Simulation summary

[DFT (r2SCAN)] hexagonal Pt₂InAl (P6₃/mmc): imaginary part of the interband dielectric function at 3 eV = 15, imaginary part of the interband dielectric function at 5 eV = 8.3
[DFT (r2SCAN)] Ba2Pd4InGa3 (P-4m2): imaginary part of the interband dielectric function at 3 eV = 6.1, imaginary part of the interband dielectric function at 5 eV = 5.5
[r²SCAN+rVV10] orthorhombic Cu₃As₂ (Cmcm): net spin moment = 0.00 μB per atom
[DFT (r2SCAN)] monoclinic CaGa₇ (C2/m): optical reflectivity R at 450 nm = 76 %, optical reflectivity R at 550 nm = 76 %, optical reflectivity R at 633 nm = 74 %, optical reflectivity R at 650 nm = 73 %
[HSE06+D3] triclinic Sb₁₆Se₂₁S₃ (P1̄): enthalpy of formation = -0.28 eV/atom
[DFT (r2SCAN)] rhombohedral RaSrBr₄ (R3̄m), substitutional Y on the Sr site, 1 out of 4: cell parameter a = 5.402 Å, unit-cell parameter c = 26.19 Å, average nearest-neighbor distance at the 8-coordinate dopant site = 3.146 Å, volumetric strain based on volume per atom = -1.820 %
[r²SCAN+U] rhombohedral Ba₄CoRe₂O₁₂ (R3̄m), T = 600 K: a-axis lattice thermal conductivity = 2.0 W/m·K, phonon thermal conductivity along b = 2.0 W/m·K, lattice thermal conductivity along [001] = 1.4 W/m·K
[hybrid DFT (HSE06)] monoclinic Mg₄Mn₅Te₃O₁₈ (C2/c): max. abs. magnetic moment per Mn atom (within atomic spheres) = 4.13 μB
[DFT (r2SCAN)] pyrite-type nickel disulfide (Pa3̄): root-mean-square displacement of Ni along one axis at 298 K = 0.077 Å, root-mean-square displacement of S along one axis at 298 K = 0.070 Å
[rVV10] Nb4Se7S (R3m): density of states N(E) averaged over approximately EF ± 0.4 eV = 0.730 states/eV per atom, VRH shear modulus G = 19.23 GPa, E_VRH = 50.60 GPa, elastic stiffness constant C11 = 120.4 GPa, elastic stiffness constant C12 = 58.99 GPa, elastic stiffness constant C13 = 14.51 GPa
[DFT (r2SCAN)] Bi2O2Te (I4/mmm), (103) surface: surface formation energy = 0.42 J m⁻²
[DFT (r2SCAN)] tetragonal HfVSb (I4/mmm): density of electronic states at εF = 0.49 per eV per atom
[r²SCAN+rVV10] non-crystalline C:H (14 at.% H, mass density 2.292 g cm⁻³) (remark: a learned potential made the glass): pressure in the simulation cell = 3.7 GPa
[r²SCAN+rVV10] orthorhombic AuInS₂ (Pnma): convex hull distance ΔE_hull = 86 meV per atom, cohesive energy per atom = 3.58 eV/atom, volumetric mass density = 6.44 g/cm3, ΔHf (incl. SOC) = -0.410 eV/atom
[r²SCAN + spin-orbit coupling] triclinic cesium tetradecahydrononaborate (P1̄), n-type carriers: maximum power factor per unit relaxation time (PF/τ) at 300 K = 7.9 ×10¹⁰ W/(m K² s), maximum power factor per unit relaxation time (PF/τ) at 600 K = 11 ×10¹⁰ W/(m K² s), maximum power factor per unit relaxation time (PF/τ) at 900 K = 11 ×10¹⁰ W/(m K² s)
[DFT (r2SCAN)] monoclinic Y₂ZnSi (P2₁/m): dNN(Zn–Si) = 2.52 Å, dNN(Y–Si) = 3.01 Å
[DFT (r2SCAN)] orthorhombic NaHg₅ (Cmmm): unscreened plasma frequency = 6.01 eV, rms Fermi velocity ⟨v_F²⟩^(1/2) = 10.3 ×10⁵ m/s, ρλ = 14.6 ×10⁻¹⁶ Ω m², minimum plasma frequency = 5.83 eV, maximum plasma energy ħω_p = 6.17 eV, figure of merit ρλ along the optimal transport axis = 14.3 ×10⁻¹⁶ Ω m²
[DD-PBE0] tetragonal Li₅PSe (P4/mmm): calculated band gap Eg = 2.26 eV
[PBEsol + spin-orbit coupling] full-Heusler MgPd₂Sb: superconducting gap Δ = 0.29 meV, spread in the pairing gap Δ = 74 %, London magnetic penetration depth = 46 nm, SC coherence length (ξ) = 340 nm, electronic specific heat coefficient γ including electron-phonon enhancement = 5.2 mJ/(K² mol of formula units), N(EF) for both spins = 0.33 per eV per atom
[DFT (r2SCAN)] cubic Ta₂Co₂₁B₆ (Fm3̄m): unscreened plasma frequency = 2.90 eV, rms Fermi velocity ⟨v_F²⟩^(1/2) = 2.13 ×10⁵ m/s, ρλ = 15.9 ×10⁻¹⁶ Ω m², spin polarization of the current = 52 %
[DFT (r2SCAN)] YTiS3 (Pnma): elastic tensor component C44 = 24.5 GPa, elastic tensor component C55 = 51.0 GPa, elastic tensor component C66 = 56.6 GPa
[r²SCAN+rVV10] K3Sb2Cl9 (P-3m1): ΔE(VB1–VB2) = 2.03 eV
[DFT (PBEsol)] orthorhombic TiAgB (Cmcm): density of states N(E) averaged over approximately EF ± 0.2 eV = 0.403 states/eV per atom
[r²SCAN+rVV10] monoclinic C₉H₁₀O₃ (P2₁): calculated minimum direct band gap = 3.74 eV
[r²SCAN+rVV10 with HSE06 band edges] GaSb(100) [F4̄3m]/CdZnTe₂(001) [P4̄m2] [zincblende (100)] heterojunction, lattice match 4 (remark: not checked against measurements): barrier height for holes going from GaSb to CdZnTe₂ = 0.48 eV, barrier height for electrons going from CdZnTe₂ to GaSb = -0.43 eV
[r²SCAN+rVV10] tetragonal LaYBi (I4/mmm): density of electronic states at εF = 0.77 per eV per atom
[DFT (r2SCAN)] cubic HfTiCr₄ (F4̄3m): density of states at the Fermi energy including spin-orbit interaction = 0.50 per eV per atom, SOC-corrected cohesive energy = 4.01 eV/atom
[r²SCAN with HSE06 band edges] monoclinic scandium(III) selenide (C2/m), substitutional Dy on the Sc site, 2d (0, 0.5, 0.5), growth limit minimizing the defect's ΔHf: formation energy at the VBM for charge state 0 = 0.06 eV
[r²SCAN+U] WOF3 (P212121), at 600 K: lattice thermal conductivity κL = 1.4 W/m·K, lattice thermal conductivity κ_pure of isotopically pure material = 1.4 W/m·K, lattice thermal conductivity including grain-boundary scattering (100 nm grains) = 1.3 W/m·K, phononic thermal diffusivity = 0.47 mm²/s, constant-volume heat capacity = 2.95 MJ/(m³ K), anharmonic phonon linewidth as a percentage of phonon frequency (weighted by heat capacity) = 6.0
[DFT (r2SCAN)] orthorhombic CaCoIn₄ (Pmma): Bader partial charge averaged over Ca sites = 1.36 e, Bader partial charge averaged over Co sites = -0.60 e, Bader partial charge averaged over In sites = -0.19 e
[DFT (r2SCAN)] tetragonal PuGa₆ (P4/nbm), (100) surface plane, terminated by half a layer of PuGa₂, with 2 Ga beneath: change in distance of the outermost Ga atoms from the slab midplane on relaxation = -0.02 Å, change in distance of the outermost Pu atoms from the slab midplane on relaxation = -0.15 Å
[r²SCAN+D4] monoclinic YC₇ (C2/m): enthalpy of formation = -0.10 eV/atom